formula  symmetry  method  result
BiIrSb  P2<sub>1</sub>/c  r²SCAN  cell volume V (12 atoms) 284.9 Å³
ZnPbSe<sub>2</sub>  R3m  PET-MAD-S 1.6 (machine-learned potential)  cell volume V (hexagonal axes, Z = 3) 359.3 Å³; volume per atom 29.94 Å³
CsMg2Cu2As3  Pmmm  r²SCAN  cell volume V 187.6 Å³; number of atoms in the cell 8; volume per atom 23.44 Å³
Cd<sub>2</sub>MgS<sub>3</sub>  Immm  r²SCAN  cell volume V (Z = 2) 234.0 Å³
A15 Mo3Al  Pm-3n  r²SCAN  cell volume V 121.0 Å³; number of atoms in the cell 8
In<sub>2</sub>AgAuPd  P3m1  HISS  cell volume V (5 atoms) 101.2 Å³; volume per atom 20.24 Å³
ZnYBC  P4/nmm  HSE06  cell volume V 106.4 Å³; number of formula units Z 2
VZnKO<sub>4</sub>  Cc  r²SCAN  cell volume V (28 atoms) 451.6 Å³